DFT results

crystal  space group  system  functional  result
(110)-oriented KCaClBr2 surface  Cmcm, no. 63  thickness t = 12.1 Å  DFT (r2SCAN)  surface energy 0.34 J/m²
(100)-oriented TaVO5 surface  P4/n, no. 85  thickness t = 6.8 Å  MS1  calculated smallest direct gap 3.171 eV
Cs3SrCu2(SCN)7  I-42m, no. 121  -  DFT (r2SCAN)  calculated least direct gap 3.29 eV
(10-10)-oriented RhF3 surface  R-3c, no. 167  terminated by RhF3 over RhF3, from the bulk band edges  hybrid DFT (HSE06)  surface ionization energy 7.73 eV